Computed values

Q: What does GFN1-xTB (tight binding) give for GaAl5As6 [C222]?
A: The unit cell volume is 529.5 Å³ and the number of formula units Z is 2.

Task: estimate the r2SCAN meta-GGA result for Sc2SnSe [#166].
Answer: unit cell volume (hexagonal axes, Z = 3) 275.9 Å³

Q: What does r2SCAN+rVV10 give for Hf(SeO3)2 (hafnium selenite) [#146]?
A: The unit cell volume (hexagonal axes, Z = 3) is 410.1 Å³.

Q: What does MACE-MPA-0 (machine-learned potential) give for Ti2NbWAl2 [#107]?
A: The unit cell volume (24 atoms) is 395.0 Å³.

Q: What does DFT (PBE) give for InGaO3 [#155]?
A: The unit cell volume (hexagonal axes, Z = 6) is 349.4 Å³.

Task: estimate the r2SCAN meta-GGA result for W2Ru5 [R-3m].
Answer: unit cell volume (hexagonal axes, Z = 3) 300.0 Å³

Task: estimate the r2SCAN meta-GGA result for Na3Ni2SbO6 [#70].
Answer: unit cell volume 1021 Å³, number of formula units Z 8 and volume per atom 10.64 Å³

Q: What does r2SCAN meta-GGA give for Sc2S [P4/nmm]?
A: The unit cell volume (Z = 2) is 123.6 Å³.

Q: What does DFT (PBEsol) give for RbKSe5 [#8]?
A: The unit cell volume (Z = 2) is 401.2 Å³.

Task: estimate the SevenNet-0 (machine-learned potential) result for ZrRuNiSi2 [I-4m2].
Answer: unit cell volume (10 atoms) 148.2 Å³ and volume per atom 14.82 Å³

Task: estimate the mBEEF result for GaScInN3 [#44].
Answer: unit cell volume (Z = 2) 135.1 Å³

Task: estimate the r2SCAN+rVV10 result for Cu3Ge2Sb5 [#1].
Answer: unit cell volume (Z = 8) 1810 Å³ and volume per atom 22.63 Å³

Q: What does DFT (PBEsol) give for KRb2SnPbCl8 [#2]?
A: The unit cell volume (13 atoms) is 522.4 Å³ and the volume per atom is 40.19 Å³.

Q: What does rev-vdW-DF2 give for ordered PbS0.5Se0.5 [#166]?
A: The unit cell volume (hexagonal axes, 12 atoms) is 334.7 Å³.

Q: What does DFT (PBE) give for alpha-CsPbI3 [Pm-3m]?
A: The unit cell volume (Z = 1) is 262.0 Å³.

Q: What does PET-OMat-S (machine-learned potential) give for TiHfCN [#123]?
A: The unit cell volume is 44.22 Å³, the number of formula units Z is 1 and the volume per atom is 11.06 Å³.